Compound & Space group & Functional & Colour CIELAB (L*) & Colour CIELAB (a*) & Colour CIELAB (b*) & Colour CIELAB (C*) \\
\hline
Ca3AgZn2 & P4/mmm & DFT (r2SCAN) & 74 & 11 & -5 & 12 \\
Ta$_2$Ru$_6$B & Fm$\bar{3}$m & DFT (r2SCAN) & 81 & -3 & -5 & 6 \\
Zn2In2Ga15 & R-3m & DFT (r2SCAN) & 93 & 0.00 & 0.00 & 0.00 \\
AsP$_2$ & C2/m & r2SCAN+rVV10 & 65 & 1 & -3 & 3 \\
CuPd$_2$S$_4$ & Fd$\bar{3}$m & DFT (r2SCAN) & 81 & -8 & 10 & 13 \\
Pt$_5$GaSn & P4/mmm & DFT (r2SCAN) & 82 & 1 & -4 & 4 \\
Zr4N3S & P63/mmc & DFT (r2SCAN) & 89 & -5 & 4 & 7 \\
NbCd3 & Pm-3m & DFT (r2SCAN) & 72 & -5 & 1 & 5 \\
La₄GeAsI₂ & P2/m, #10 & r2SCAN+rVV10 & 56 & 1 & -8 & 8 \\
Zn$_5$Ga$_3$ & I$\bar{4}$m2 & DFT (r2SCAN) & 93 & 2 & -3 & 4 \\
La$_2$Ir$_3$CuSn$_4$ & P$\bar{4}$m2 & DFT (r2SCAN) & 74 & 3 & 6 & 6 \\
IrZn$_7$ & Fm$\bar{3}$m & DFT (r2SCAN) & 80 & 5 & 0.00 & 5 \\
CoNi$_2$Cu$_2$ & P$\bar{3}$m1 & DFT (r2SCAN) & 84 & 1 & 3 & 3 \\
Ba2PdAuSb2 & P-6m2 & r2SCAN+rVV10 & 70 & 2 & 7 & 8 \\
YSc$_4$Cu$_5$ & P4/mmm & DFT (r2SCAN) & 70 & 3 & 13 & 13 \\
Ca$_3$Mg & P4/mmm & DFT (r2SCAN) & 86 & 1 & 14 & 14 \\